Simulation summary

H in an interstitial position in hexagonal CdS [#186] (in the growth that favours it most) was studied in r2SCAN+rVV10 with HSE06 band edges, where its formation energy with Fermi level at valence band top (charge +1) equals 0.18 eV and its formation energy with Fermi level at valence band top (charge -1) equals 4.07 eV.